Computed values

Within DFT-r2SCAN, tetragonal Al2NbNi8Rh in P4/mmm, No. 123 is found to have an imaginary part of the interband dielectric function at 0.5 eV of 39, an imaginary part of the interband dielectric function at 0.75 eV of 49, an imaginary part of the interband dielectric function at 1 eV of 54, an imaginary part of the interband dielectric function at 1.25 eV of 59, an imaginary part of the interband dielectric function at 1.5 eV of 57 and an imaginary part of the interband dielectric function at 2 eV of 33.

Within r²SCAN+rVV10, tetragonal LaRuSb2 in P4/nmm, No. 129 is found to have an imaginary part of the interband dielectric function at 0.5 eV of 66, an imaginary part of the interband dielectric function at 0.75 eV of 48, an imaginary part of the interband dielectric function at 1 eV of 35, an imaginary part of the interband dielectric function at 1.25 eV of 24, an imaginary part of the interband dielectric function at 1.5 eV of 19 and an imaginary part of the interband dielectric function at 2 eV of 12.

Within DFT-r2SCAN, trigonal AlNi4SbZr2 in P-3m1, No. 164 is found to have an imaginary part of the interband dielectric function at 3 eV of 17 and an imaginary part of the interband dielectric function at 5 eV of 11.

Within DFT-r2SCAN, Y4P3S in I4/mmm is found to have an imaginary part of the interband dielectric function at 3 eV of 7.5 and an imaginary part of the interband dielectric function at 5 eV of 8.1.

Within DFT-r2SCAN, monoclinic Al3ZnZr3 in C2/m, No. 12 is found to have an imaginary part of the interband dielectric function at 0.5 eV of 35, an imaginary part of the interband dielectric function at 0.75 eV of 28, an imaginary part of the interband dielectric function at 1 eV of 23, an imaginary part of the interband dielectric function at 1.25 eV of 19, an imaginary part of the interband dielectric function at 1.5 eV of 17 and an imaginary part of the interband dielectric function at 2 eV of 16.

Within DFT-r2SCAN, tetragonal NiSi2YZn in I-4m2, No. 119 is found to have an imaginary part of the interband dielectric function at 0.5 eV of 3.7, an imaginary part of the interband dielectric function at 0.75 eV of 45, an imaginary part of the interband dielectric function at 1 eV of 27, an imaginary part of the interband dielectric function at 1.25 eV of 19, an imaginary part of the interband dielectric function at 1.5 eV of 25 and an imaginary part of the interband dielectric function at 2 eV of 15.

SrPt2InGe in P21/m was studied in DFT-r2SCAN, where its imaginary part of the interband dielectric function at 3 eV equals 8.0 and its imaginary part of the interband dielectric function at 5 eV equals 5.9.

tetragonal PtSe4Y5 in I4/mmm, No. 139 was studied in DFT-r2SCAN, where its imaginary part of the interband dielectric function at 0.5 eV equals 57, its imaginary part of the interband dielectric function at 0.75 eV equals 45, its imaginary part of the interband dielectric function at 1 eV equals 18, its imaginary part of the interband dielectric function at 1.25 eV equals 9.3, its imaginary part of the interband dielectric function at 1.5 eV equals 6.3 and its imaginary part of the interband dielectric function at 2 eV equals 4.6.

CoIr2Pd in R-3m was studied in DFT-r2SCAN, where its imaginary part of the interband dielectric function at 0.5 eV equals 169, its imaginary part of the interband dielectric function at 0.75 eV equals 117, its imaginary part of the interband dielectric function at 1 eV equals 72, its imaginary part of the interband dielectric function at 1.25 eV equals 57, its imaginary part of the interband dielectric function at 1.5 eV equals 45 and its imaginary part of the interband dielectric function at 2 eV equals 25.

MgAg2ZnGa2 in P21/m was studied in DFT-r2SCAN, where its imaginary part of the interband dielectric function at 0.5 eV equals 86, its imaginary part of the interband dielectric function at 0.75 eV equals 70, its imaginary part of the interband dielectric function at 1 eV equals 50, its imaginary part of the interband dielectric function at 1.25 eV equals 41, its imaginary part of the interband dielectric function at 1.5 eV equals 42 and its imaginary part of the interband dielectric function at 2 eV equals 28.

Within DFT-r2SCAN, orthorhombic AlCuGa2Ir2Zr3 in Amm2, No. 38 is found to have an imaginary part of the interband dielectric function at 0.5 eV of 18, an imaginary part of the interband dielectric function at 0.75 eV of 27, an imaginary part of the interband dielectric function at 1 eV of 37, an imaginary part of the interband dielectric function at 1.25 eV of 40, an imaginary part of the interband dielectric function at 1.5 eV of 37 and an imaginary part of the interband dielectric function at 2 eV of 23.

Within DFT-r2SCAN, ScTiCo4 in F-43m is found to have an imaginary part of the interband dielectric function at 3 eV of 18 and an imaginary part of the interband dielectric function at 5 eV of 8.3.

Within DFT-r2SCAN, hexagonal C3STi4 in P6_3/mmc, No. 194 is found to have an imaginary part of the interband dielectric function at 0.5 eV of 69, an imaginary part of the interband dielectric function at 0.75 eV of 44, an imaginary part of the interband dielectric function at 1 eV of 38, an imaginary part of the interband dielectric function at 1.25 eV of 29, an imaginary part of the interband dielectric function at 1.5 eV of 24 and an imaginary part of the interband dielectric function at 2 eV of 14.

MgSnSb in P21/m was studied in r²SCAN+rVV10, where its imaginary part of the interband dielectric function at 0.5 eV equals 19, its imaginary part of the interband dielectric function at 0.75 eV equals 12, its imaginary part of the interband dielectric function at 1 eV equals 8.5, its imaginary part of the interband dielectric function at 1.25 eV equals 9.0, its imaginary part of the interband dielectric function at 1.5 eV equals 13 and its imaginary part of the interband dielectric function at 2 eV equals 16.

Hf2Sn in Cmmm was studied in DFT-r2SCAN, where its imaginary part of the interband dielectric function at 3 eV equals 14 and its imaginary part of the interband dielectric function at 5 eV equals 11.

Within DFT-r2SCAN, orthorhombic Cu4Ga4Mg3 in Immm, No. 71 is found to have an imaginary part of the interband dielectric function at 0.5 eV of 65, an imaginary part of the interband dielectric function at 0.75 eV of 44, an imaginary part of the interband dielectric function at 1 eV of 49, an imaginary part of the interband dielectric function at 1.25 eV of 52, an imaginary part of the interband dielectric function at 1.5 eV of 47 and an imaginary part of the interband dielectric function at 2 eV of 21.

rhombohedral BaInIrSn in R3m, No. 160 was studied in DFT-r2SCAN, where its imaginary part of the interband dielectric function at 0.5 eV equals 21, its imaginary part of the interband dielectric function at 0.75 eV equals 13, its imaginary part of the interband dielectric function at 1 eV equals 21, its imaginary part of the interband dielectric function at 1.25 eV equals 30, its imaginary part of the interband dielectric function at 1.5 eV equals 19 and its imaginary part of the interband dielectric function at 2 eV equals 11.

orthorhombic Ca2Cu3 in Cmce, No. 64 was studied in DFT-r2SCAN, where its imaginary part of the interband dielectric function at 3 eV equals 6.1 and its imaginary part of the interband dielectric function at 5 eV equals 3.8.

Within DFT-r2SCAN, cubic Mg23Y6Zn in Fm-3m, No. 225 is found to have an imaginary part of the interband dielectric function at 3 eV of 8.1 and an imaginary part of the interband dielectric function at 5 eV of 2.8.

rhombohedral In3Rh3Zn in R-3m, No. 166 was studied in DFT-r2SCAN, where its imaginary part of the interband dielectric function at 0.5 eV equals 69, its imaginary part of the interband dielectric function at 0.75 eV equals 63, its imaginary part of the interband dielectric function at 1 eV equals 31, its imaginary part of the interband dielectric function at 1.25 eV equals 22, its imaginary part of the interband dielectric function at 1.5 eV equals 25 and its imaginary part of the interband dielectric function at 2 eV equals 18.

Within DFT-r2SCAN, La2Mg5Ag5 in Pmmm is found to have an imaginary part of the interband dielectric function at 0.5 eV of 90, an imaginary part of the interband dielectric function at 0.75 eV of 59, an imaginary part of the interband dielectric function at 1 eV of 38, an imaginary part of the interband dielectric function at 1.25 eV of 26, an imaginary part of the interband dielectric function at 1.5 eV of 20 and an imaginary part of the interband dielectric function at 2 eV of 11.

monoclinic C5Nb5Sc in C2/m, No. 12 was studied in DFT-r2SCAN, where its imaginary part of the interband dielectric function at 3 eV equals 15 and its imaginary part of the interband dielectric function at 5 eV equals 12.

Within DFT-r2SCAN, Ca3YSn12 in P4/mmm is found to have an imaginary part of the interband dielectric function at 3 eV of 8.3 and an imaginary part of the interband dielectric function at 5 eV of 5.5.

Within DFT-r2SCAN, La3Ru8P8 in P4/mmm is found to have an imaginary part of the interband dielectric function at 0.5 eV of 37, an imaginary part of the interband dielectric function at 0.75 eV of 21, an imaginary part of the interband dielectric function at 1 eV of 17, an imaginary part of the interband dielectric function at 1.25 eV of 18, an imaginary part of the interband dielectric function at 1.5 eV of 18 and an imaginary part of the interband dielectric function at 2 eV of 14.